First-principles data

| Crystal | Symmetry | Method | Result |
|---|---|---|---|
| hexagonal BaNiGa | P-6m2 | PET-OMat-S (machine-learned potential) | unit cell volume (Z = 1) 76.80 Å³ |
| tetragonal Au4Li4Ge | I4/mmm | PBEsol | unit cell volume (18 atoms) 285.6 Å³ |
| cubic BaCdMgTeO6 | F-43m | SevenNet-0 (machine-learned potential) | unit cell volume 525.3 Å³; number of atoms in the cell 40; volume per atom 13.13 Å³ |
| HAlO2 | Pmn21 | LDA | unit cell volume (8 atoms) 54.26 Å³ |
| W | - | LDA | unit cell volume (2 atoms) 30.78 Å³ |
| tetragonal TiRuIr2 | P4/mmm | r2SCAN | unit cell volume (4 atoms) 56.76 Å³ |
| monoclinic In3PAsSb | Cm | MS2 | unit cell volume 352.4 Å³; number of formula units Z 2 |
| BaMgIn3 | I-4m2 | PET-OMat-S (machine-learned potential) | unit cell volume (Z = 2) 303.1 Å³ |